According to r2SCAN + spin-orbit coupling, rhombohedral Sc2VAl3 in R-3m, #166 has an orbital moment of V for c-axis magnetisation of -0.023 μB and a m_orb(V) for M ∥ a of -0.019 μB.
At the r2SCAN, from the optical spectrum level, orthorhombic Y2PtGe in Amm2, #38 shows a Drude plasma frequency of 3.13 eV.
According to HSE06, antimony on the tin site in hexagonal SrSnSi3O9 in P-6c2, #188 has a charge-state transition level (+/-) referenced to the VBM of 4.23 eV and a charge-state transition level (+/-) under the CBM of 1.50 eV.
At the r2SCAN+rVV10 level, tetragonal Al2SbP in P-4m2, #115 (at a temperature of 600 K) shows a κ_L,a of 20 W/m-K, a b-axis lattice thermal conductivity of 20 W/m-K and a κ_L,c of 14 W/m-K.
According to r2SCAN+U, monoclinic hexavanadium tridecaoxide (V6O13) in Cm, #8 has a fractional change in magnetic moment per fractional change in volume of -0.06 and a bulk modulus under hydrostatic loading of 170 GPa.
At the r2SCAN+U level, monoclinic FeTiV4O12 in C2, #5 shows a shear modulus of elasticity of 34.2 GPa, a modulus of elasticity of 84.7 GPa, a lateral contraction ratio ν of 0.24, a mass per unit volume of 3.38 g/cm³, a bulk modulus under hydrostatic loading of 50.0 GPa and an A^U of 0.97.
At the r2SCAN+rVV10 level, monoclinic HgZn2Te3 in Cc, #9 shows an effective hole mass 7° away from the [101] direction of 0.41 m₀, an effective hole mass 7° away from the [10−1] direction of 0.50 m₀ and a hole effective mass along [010] of 0.66 m₀.
At the HSE06 level, orthorhombic Y4SbS3 in Cmmm, #65 shows a lowest zone-center optical phonon frequency (negative if imaginary) of 84.03 cm^-1.
According to r2SCAN, VPd2Au in P4/mmm (+1.5% uniaxial strain along [100]) has a unit-cell parameter c of 7.832 Å, a mass per unit volume of 12.63 g/cm³, a mean nearest-neighbor separation of 2.674 Å, a shortest Au–neighbor distance in the first coordination shell of 2.759 Å, a d_max from Au to its first coordination shell of 2.911 Å and a strain averaged over the two transverse directions of -0.470 %.
At the r2SCAN+U+rVV10 level, triclinic HgMoCl5 in P-1, #2 shows a shortest Hg–Cl bond length of 2.31 Å and a shortest Mo–Cl bond length of 2.46 Å.
At the r2SCAN level, monoclinic BaMg3Sn3 in P21/m, #11 shows an average QTAIM charge of Ba of 1.27 e, an average QTAIM charge of Mg of 1.43 e and an average QTAIM charge of Sn of -1.86 e.
According to r2SCAN+U, MnScIrO6 in P-31c (at 300 K) has a frequency at 50% cumulative lattice thermal conductivity for 100 nm grains of 92 cm^-1 and a frequency at 90% cumulative lattice thermal conductivity for 100 nm grains of 259 cm^-1.